{"compound": "Sn5Ge4Pb3", "space_group": "Cm, monoclinic", "method": "r2SCAN", "avg. NN distance at the Pb site (4 neighbors) [Å]": 2.829}